We ran a learned potential, quasi-harmonic to first order, at constant pressure, without any electrons' part, on a structure that the potential relaxed and DFT didn't on cubic Ca4Ga6O13 (space group I-43m, no. 217) and found that its MLIP-predicted specific heat at constant pressure at room temperature is 432 J/(mol K).
We ran a learned potential, quasi-harmonic to first order, at constant pressure, on a structure that the potential relaxed and DFT didn't on cubic K3Na9Bi4 (space group Pm-3m, no. 221) and found that its MLIP-predicted specific heat at constant pressure at room temperature is 418 J/(mol K).
We ran a learned potential, quasi-harmonic to first order, at constant pressure, without any electrons' part, on a structure that the potential relaxed and DFT didn't on hexagonal Hf4Al3 (space group P6/mmm, no. 191) and found that its MLIP-predicted specific heat at constant pressure at room temperature is 163.8 J/(mol K).
When orthorhombic Zn3CrN4 (space group Pmn21, no. 31) is calculated with PET-OMAD, quasi-harmonic to first order, at constant pressure, on a structure that the potential relaxed and DFT didn't, the MLIP-predicted specific heat at constant pressure at room temperature is 149.6 J/(mol K).
We ran a learned potential, quasi-harmonic to first order, at constant pressure, without any electrons' part, on a structure that the potential relaxed and DFT didn't on trigonal Sc3O (space group P-3m1, no. 164) and found that its MLIP-predicted specific heat at constant pressure at room temperature is 89.2 J/(mol K).
We ran a learned potential, quasi-harmonic to first order, at constant pressure, without any electrons' part, on a structure that the potential relaxed and DFT didn't on tetragonal CaNi2Ge2 (space group I4/mmm, no. 139) and found that its MLIP-predicted specific heat at constant pressure at room temperature is 119.5 J/(mol K).
When B1 scandium arsenide (ScAs) is calculated with a learned potential, quasi-harmonic to first order, at constant pressure, without any electrons' part, on a structure that the potential relaxed and DFT didn't, the MLIP-predicted specific heat at constant pressure at room temperature is 46.8 J/(mol K).
When orthorhombic Ti3IrO (space group Cmcm, no. 63) is calculated with a learned potential, quasi-harmonic to first order, at constant pressure, without any electrons' part, on a structure that the potential relaxed and DFT didn't, the MLIP-predicted specific heat at constant pressure at room temperature is 109.0 J/(mol K).
We ran a learned potential, quasi-harmonic to first order, at constant pressure, on a structure that the potential relaxed and DFT didn't on hexagonal MoReSi2 (space group P-6m2, no. 187) and found that its MLIP-predicted specific heat at constant pressure at room temperature is 85.6 J/(mol K).
When rhombohedral Sc6MoO12 (space group R-3, no. 148) is calculated with a learned potential, quasi-harmonic to first order, at constant pressure, on a structure that the potential relaxed and DFT didn't, the MLIP-predicted specific heat at constant pressure at room temperature is 357 J/(mol K).
When Ag4HgGe2S7 (space group Cc) is calculated with a learned potential, quasi-harmonic to first order, at constant pressure, on a structure that the potential relaxed and DFT didn't, the MLIP-predicted specific heat at constant pressure at room temperature is 321 J/(mol K).
When tetragonal Cd2SnSiP4 (space group I-4, no. 82) is calculated with a learned potential, quasi-harmonic to first order, at constant pressure, on a structure that the potential relaxed and DFT didn't, the MLIP-predicted specific heat at constant pressure at room temperature is 175.2 J/(mol K).